crystal; functional; remark; harmonic lattice specific heat CV at 100 K [J g⁻¹ K⁻¹]; harmonic lattice specific heat CV at 150 K [J g⁻¹ K⁻¹]; harmonic lattice specific heat CV at 200 K [J g⁻¹ K⁻¹]; harmonic lattice specific heat CV at 250 K [J g⁻¹ K⁻¹]; harmonic lattice specific heat CV at 300 K [J g⁻¹ K⁻¹]; harmonic lattice specific heat CV at 400 K [J g⁻¹ K⁻¹]
amorphous Si77N18C5 at 2.630 g/cm³; r2SCAN+rVV10; a learned potential made the glass; 0.257; 0.421; 0.551; 0.649; 0.722; 0.818
glassy La0.53Ti0.47O1.735; r2SCAN+rVV10; a learned potential made the glass; 0.192; 0.282; 0.348; 0.396; 0.431; 0.474